Calculated properties

We ran r2SCAN meta-GGA on Co₂PdTi₃ (No. 123) and found that its distance to the convex hull is 32 meV/atom, its cohesive energy is 5.03 eV atom⁻¹, its density of states at the Fermi energy is 0.71 per eV per atom, its bare electronic specific heat coefficient γ is 10.14 mJ/(mol K²) and its ρ is 7.24 g/cm3.
We ran r2SCAN meta-GGA on ordered Hf₀.₅Zr₀.₅In (No. 65) and found that its distance to the convex hull is 3 meV/atom, its cohesive energy is 4.56 eV atom⁻¹, its density of states at the Fermi energy is 0.55 per eV per atom, its bare electronic specific heat coefficient γ is 2.62 mJ/(mol K²), its ρ is 9.58 g/cm3 and its heat of formation with spin-orbit effects included is -0.349 eV atom⁻¹.